First-principles data

Calculations on a L1₂-ordered AgPt<sub>3</sub>(100) slab (PtAg termination above 2 Pt) with r2SCAN yield a vacuum work function of 5.04 eV.